First-principles data

[HSE06] Ba2SrB3O3N3 (space group Cc): unit cell volume = 704.2 Å³, number of formula units Z = 4
[LDA] trigonal ScLaO3 (space group P3m1): unit cell volume = 66.27 Å³, number of atoms in the cell = 5
[PET-MAD-S 1.6 (machine-learned potential)] trigonal BeHg5S3Se3 (space group P3m1): cell volume (Z = 1) = 309.0 Å³, volume per atom = 25.75 Å³
[r²SCAN+U] BaCo2RuO5 (space group Cm): unit cell volume = 1389 Å³, number of formula units Z = 12, volume per atom = 12.86 Å³
[r2SCAN] Pb2SnHgS4 (space group P2/m): unit cell volume = 197.1 Å³, number of formula units Z = 1
[HSE06] monoclinic Li4KCsSe2S (space group C2/m): volume of the unit cell (36 atoms) = 839.5 Å³, volume per atom = 23.32 Å³
[r2SCAN] La3PtSn3 (space group Pmmn): unit cell volume (Z = 2) = 417.2 Å³
[HSE06] orthorhombic Pb2BaO3 (space group Imma): conventional cell volume = 559.1 Å³, number of formula units Z = 4
[AM05] orthorhombic MnNb3 (space group Cmmm): cell volume V (8 atoms) = 127.3 Å³
[r2SCAN] orthorhombic FeCaNaN2 (space group P212121): volume of the conventional unit cell = 273.4 Å³, number of formula units Z = 4
[optB86b-vdW] tetragonal YOCl (space group P4/nmm): unit cell volume (6 atoms) = 100.3 Å³, volume per atom = 16.71 Å³
[PET-OMat-S (machine-learned potential)] Au2Pb (space group Fd-3m): unit-cell volume (24 atoms) = 533.6 Å³, volume per atom = 22.23 Å³
[r2SCAN] tetragonal Al4CuRh3 (space group P4/mmm): unit cell volume (Z = 1) = 105.1 Å³
[r2SCAN] tetragonal GaZnCoMn (space group I-42m): cell volume V (Z = 8) = 411.2 Å³, volume per atom = 12.85 Å³
[PET-OMAD-S (machine-learned potential)] AgInC4N4 (space group P-43m): unit-cell volume (Z = 1) = 252.7 Å³
[r²SCAN+rVV10] tetragonal ZnK3H5 (space group I4/mcm): volume of the conventional unit cell = 603.4 Å³, number of formula units Z = 4